Computed values

compound & space group & functional & result \\
\hline
ZnV$_{4}$P$_{6}$O$_{24}$ & P-1 & r2SCAN+U & number of 2p electrons per oxygen atom in filled states 5.0; O 2p-band center vs. VBM (occupied states) -3.86 eV \\
RaGdCuO2(BO3) & P4bm & r2SCAN+U & number of 2p electrons per boron atom in filled states 1.0; B 2p-band center vs. VBM (occupied states) -4.69 eV; number of 2p electrons per oxygen atom in filled states 5.1; O 2p-band center vs. VBM (occupied states) -2.76 eV \\
Ba$_{5}$As$_{2}$OSe & Cmc2$_{1}$ & r2SCAN+rVV10 & number of 5p electrons per barium atom in filled states 5.9; Ba 5p-band center vs. VBM (occupied states) -13.31 eV; number of 4s electrons per arsenic atom in filled states 1.8; As 4s-band center vs. VBM (occupied states) -8.93 eV; number of 4p electrons per arsenic atom in filled states 4.9; As 4p-band center vs. VBM (occupied states) -0.94 eV \\
Zn$_{2}$TaTi$_{3}$ & Pmmm & r²SCAN & number of 3d electrons per titanium atom in filled states 3.1; centroid of the occupied Ti 3d PDOS (E$_{F}$ = 0) -1.32 eV; number of 5d electrons per tantalum atom in filled states 4.2; centroid of the occupied Ta 5d PDOS (E$_{F}$ = 0) -1.59 eV; number of 3d electrons per zinc atom in filled states 9.9; centroid of the occupied Zn 3d PDOS (E$_{F}$ = 0) -7.19 eV \\
Sc$_{2}$LaTl$_{3}$Te$_{6}$ & C2/m & r2SCAN+rVV10 & number of 6s electrons per thallium atom in filled states 1.9; Tl 6s-band center vs. VBM (occupied states) -5.55 eV; number of 6p electrons per thallium atom in filled states 1.1; number of 5d electrons per lanthanum atom in filled states 1.9; number of 4f electrons per lanthanum atom in filled states 0.2; La 4f-band center vs. VBM (occupied states) -1.99 eV \\
C24H32Cl12N6O2Pd3 & P-1 & r2SCAN+rVV10 & number of 2p electrons per carbon atom in filled states 2.6; C 2p-band center vs. VBM (occupied states) -6.00 eV; number of 2p electrons per oxygen atom in filled states 4.7; O 2p-band center vs. VBM (occupied states) -4.81 eV; number of 3p electrons per chlorine atom in filled states 5.5; Cl 3p-band center vs. VBM (occupied states) -2.38 eV \\
LaNa$_{2}$CsCl$_{6}$ & R3 & r2SCAN+rVV10 & number of 5p electrons per cesium atom in filled states 6.0; Cs 5p-band center vs. VBM (occupied states) -5.66 eV; number of 5d electrons per lanthanum atom in filled states 1.5; number of 4f electrons per lanthanum atom in filled states 0.2; La 4f-band center vs. VBM (occupied states) -0.66 eV; number of 3p electrons per chlorine atom in filled states 5.6 \\
NiCo$_{3}$Si$_{4}$ & R3 & r²SCAN & number of 3d electrons per cobalt atom in filled states 8.1; centroid of the occupied Co 3d PDOS (E$_{F}$ = 0) -2.61 eV; number of 3d electrons per nickel atom in filled states 8.9; centroid of the occupied Ni 3d PDOS (E$_{F}$ = 0) -3.31 eV; number of 3p electrons per silicon atom in filled states 2.9; centroid of the occupied Si 3p PDOS (E$_{F}$ = 0) -5.88 eV \\
Ac2Pd2Au & Cmmm & r²SCAN & number of 5d electrons per gold atom in filled states 9.6; centroid of the occupied Au 5d PDOS (E$_{F}$ = 0) -4.60 eV \\
C$_{4}$H$_{11}$NO$_{2}$ & P2$_{1}$/c & r2SCAN+rVV10 & number of 2p electrons per nitrogen atom in filled states 4.1; N 2p-band center vs. VBM (occupied states) -4.26 eV \\
Ag$_{6}$ScCa$_{5}$ & Cmmm & r²SCAN & number of 3d electrons per scandium atom in filled states 1.9; centroid of the occupied Sc 3d PDOS (E$_{F}$ = 0) -1.39 eV; number of 4d electrons per silver atom in filled states 9.9; centroid of the occupied Ag 4d PDOS (E$_{F}$ = 0) -5.08 eV \\
IrTiSrO$_{6}$ & P312 & r²SCAN & number of 3d electrons per titanium atom in filled states 1.9; Ti 3d-band center vs. VBM (occupied states) -3.58 eV; number of 5d electrons per iridium atom in filled states 6.0; Ir 5d-band center vs. VBM (occupied states) -5.00 eV; number of 2p electrons per oxygen atom in filled states 4.9; O 2p-band center vs. VBM (occupied states) -2.90 eV \\